{"compound": "InB4N5", "space_group": "I-4m2, no. 119", "method": "DFT-r2SCAN", "unit cell volume [Å³]": 147.4, "number of formula units Z": 2}
{"compound": "Na2H2ClF3", "space_group": "Pm", "method": "DFT-PBEsol", "unit cell volume [Å³]": 115.7, "number of atoms in the cell": 8}
{"compound": "Cu7Si", "space_group": "Fm-3m, no. 225", "method": "DFT-r2SCAN", "conventional cell volume [Å³]": 368.0, "number of atoms in the cell": 32}
{"compound": "Zr2SBr2", "space_group": "R-3m, no. 166", "method": "r²SCAN+D3", "unit cell volume (hexagonal axes) [Å³]": 345.5, "number of atoms in the cell": 15}
{"compound": "AcZn2GeSi", "space_group": "I4mm, no. 107", "method": "r²SCAN+rVV10", "volume of the unit cell (Z = 2) [Å³]": 201.6}
{"compound": "In2Al2PSb3", "space_group": "P-4m2, no. 115", "method": "DFT-r2SCAN", "cell volume [Å³]": 238.9, "number of formula units Z": 1}
{"compound": "ordered Hf0.25Ti0.75Si", "space_group": "Pm, no. 6", "method": "PET-OMAD-S (machine-learned potential)", "volume of the unit cell (8 atoms) [Å³]": 120.8}
{"compound": "CsRbZrF6", "space_group": "P-31c, no. 163", "method": "DFT-r2SCAN", "unit-cell volume (18 atoms) [Å³]": 417.2, "volume per atom [Å³]": 23.18}
{"compound": "K2TaNbO6", "space_group": "Fm-3m, no. 225", "method": "DFT-PBE", "unit cell volume [Å³]": 522.5, "number of formula units Z": 4}
{"compound": "NiCu2Zn", "space_group": "P4/mmm", "method": "DFT-PBEsol", "volume of the conventional unit cell [Å³]": 45.75, "number of atoms in the cell": 4}
{"compound": "Cu2ZrSn", "space_group": "P63/mmc, no. 194", "method": "DFT-r2SCAN", "unit-cell volume [Å³]": 134.6, "number of formula units Z": 2}
{"compound": "pilsenite (Bi4Te3)", "method": "SevenNet-0+D3(BJ) (machine-learned potential)", "volume of the unit cell (hexagonal axes, 21 atoms) [Å³]": 712.5, "volume per atom [Å³]": 33.93}